{"formula": "L21 TaFe2Al", "xc": "DFT (PBEsol)", "remark": "without LO-TO splitting", "highest zone-center phonon frequency [cm⁻¹]": 346}
{"formula": "In2TeO6 (indium tellurate)", "sg": "P321, #150", "xc": "DFT (r2SCAN)", "remark": "without LO-TO splitting", "highest zone-center phonon frequency [cm⁻¹]": 769}
{"formula": "RbCdInF6", "sg": "P312", "xc": "DFT (PBEsol)", "remark": "without LO-TO splitting", "highest zone-center phonon frequency [cm⁻¹]": 457}
{"formula": "Ag3TiF7", "sg": "R3m, #160", "case": "+2% strain applied along the [11-20] axis", "xc": "DFT (PBEsol)", "remark": "without LO-TO splitting", "highest zone-center phonon frequency [cm⁻¹]": 538}
{"formula": "HfAg2", "sg": "P6/mmm, #191", "xc": "PET-MAD-S 1.6 (machine-learned potential)", "remark": "without LO-TO splitting", "highest zone-center phonon frequency [cm⁻¹]": 184}
{"formula": "CrCdAlF6", "sg": "P312, #149", "case": "keeping the CrCdInF6 lattice", "xc": "SevenNet-l3i5 (machine-learned potential)", "remark": "without LO-TO splitting", "highest zone-center phonon frequency [cm⁻¹]": 477}
{"formula": "ScInSe3", "sg": "Cmc2_1, #36", "xc": "r2SCAN+rVV10", "remark": "without LO-TO splitting", "highest zone-center phonon frequency [cm⁻¹]": 279}
{"formula": "ZnN2F2", "sg": "C2/m", "case": "at 2 GPa", "xc": "vdW-DF2", "remark": "doubtful: the cell isn't fully relaxed; without LO-TO splitting", "highest zone-center phonon frequency [cm⁻¹]": 2418}
{"formula": "Ga4NP2As", "sg": "Cm, #8", "case": "+2.4% (001) biaxial strain, out-of-plane dimension fixed", "xc": "DFT (PBEsol)", "remark": "without LO-TO splitting", "highest zone-center phonon frequency [cm⁻¹]": 529}
{"formula": "CsZnI3", "sg": "C2/m, #12", "xc": "MACE-MPA-0 (machine-learned potential)", "remark": "without LO-TO splitting", "highest zone-center phonon frequency [cm⁻¹]": 182}
{"formula": "SrLaAuGa", "sg": "F-43m, #216", "xc": "hybrid DFT (HSE06)", "remark": "without LO-TO splitting", "highest zone-center phonon frequency [cm⁻¹]": 131}
{"formula": "In4GaP5", "sg": "I-4", "xc": "r2SCAN+D3(BJ)-ATM", "remark": "without LO-TO splitting", "highest zone-center phonon frequency [cm⁻¹]": 359}
{"formula": "YPd2Al", "sg": "P63/mmc", "case": "at 3 GPa", "xc": "hybrid DFT (HSE06)", "remark": "without LO-TO splitting", "highest zone-center phonon frequency [cm⁻¹]": 293}
{"formula": "MoSi", "sg": "Pm-3m, #221", "xc": "DFT (LDA)", "remark": "without LO-TO splitting", "highest zone-center phonon frequency [cm⁻¹]": 290}
{"formula": "Y2GeO5 (yttrium oxyorthogermanate)", "sg": "Cmc2_1, #36", "xc": "DFT (PBEsol)", "remark": "without LO-TO splitting", "highest zone-center phonon frequency [cm⁻¹]": 813}
{"formula": "Co3Al2Ge2", "sg": "Immm, #71", "case": "(100)-plane biaxial strain: -1%", "xc": "CHGNet 0.3.0 (machine-learned potential)", "remark": "without LO-TO splitting", "highest zone-center phonon frequency [cm⁻¹]": 287}
{"formula": "HgCd3S4", "sg": "P-4m2", "xc": "DFT (PBEsol)", "remark": "without LO-TO splitting", "highest zone-center phonon frequency [cm⁻¹]": 286}
{"formula": "Al2AsSb", "sg": "P3m1, #156", "xc": "PET-OMAD-S (machine-learned potential)", "remark": "without LO-TO splitting", "highest zone-center phonon frequency [cm⁻¹]": 344}
{"formula": "LiYW2O8 (lithium yttrium tungstate)", "sg": "P2/c, #13", "xc": "DFT (r2SCAN)", "remark": "without LO-TO splitting", "highest zone-center phonon frequency [cm⁻¹]": 920}
{"formula": "C7H5CuN3O2", "sg": "Pnma", "xc": "r2SCAN+rVV10", "remark": "without LO-TO splitting", "highest zone-center phonon frequency [cm⁻¹]": 3209}
{"formula": "MgCdSn2P2As2", "sg": "P1, #1", "case": "+3% strain applied along the [100] axis", "xc": "hybrid DFT (HSE06)", "remark": "without LO-TO splitting", "highest zone-center phonon frequency [cm⁻¹]": 348}
{"formula": "MnGaO3", "sg": "P6_3/mmc, #194", "xc": "DFT (r2SCAN)", "remark": "without LO-TO splitting", "highest zone-center phonon frequency [cm⁻¹]": 661}
{"formula": "Hf3TiCN3", "sg": "Pm-3m, #221", "xc": "hybrid DFT (HSE06)", "remark": "without LO-TO splitting", "highest zone-center phonon frequency [cm⁻¹]": 622}
{"formula": "Y3In5", "sg": "Cmmm", "xc": "DFT (PBEsol)", "remark": "without LO-TO splitting", "highest zone-center phonon frequency [cm⁻¹]": 181}